First-principles data

Task: estimate the PBEsol+DMFT result for tetragonal Pt<sub>2</sub>Ni<sub>3</sub> (space group I4/mmm, no. 139).
Answer: Sommerfeld coefficient 48.860 mJ/(mol K²)